Compound, Symmetry, Functional, Mean bond length between the B site and its 4 nearest neighbours [Å]
BAl2As2Sb, Pm, DFT-HSE06, 2.243